DFT-r2SCAN gives monoclinic Cu2CdGeTe3Se (space group Cm, monoclinic) a lattice thermal conductivity along a at 300 K by the Boltzmann equation in r2SCAN of 4.41 W/(m K), a lattice thermal conductivity along b at 300 K by the Boltzmann equation in r2SCAN of 4.23 W/(m K), a lattice thermal conductivity along c at 300 K by the Boltzmann equation in r2SCAN of 3.93 W/(m K), a free path beyond which half of the heat is carried at 300 K by the Boltzmann equation in r2SCAN of 106.7 nm, a mean lattice thermal conductivity with one isotope of each element at 300 K by the Boltzmann equation in r2SCAN of 4.17 W/(m K) and a share of the heat-carrying phonons' scattering that is by four-phonon collisions at 300 K by the Boltzmann equation in r2SCAN of 14.5 %.
r²SCAN+rVV10 predicts that lizardite (Mg3Si2O5(OH)4) (space group P31m, trigonal) has a lattice thermal conductivity along a at 300 K by the Boltzmann equation in r2SCAN of 20.22 W/(m K), a lattice thermal conductivity along b at 300 K by the Boltzmann equation in r2SCAN of 20.22 W/(m K), a lattice thermal conductivity along c at 300 K by the Boltzmann equation in r2SCAN of 3.90 W/(m K), a free path beyond which half of the heat is carried at 300 K by the Boltzmann equation in r2SCAN of 46.0 nm, a mean lattice thermal conductivity with one isotope of each element at 300 K by the Boltzmann equation in r2SCAN of 14.87 W/(m K) and a share of the heat-carrying phonons' scattering that is by four-phonon collisions at 300 K by the Boltzmann equation in r2SCAN of 18.0 %. Experimentally, it has a thermal conductivity of 2.33 W/(m K) (lizardite, 298 K).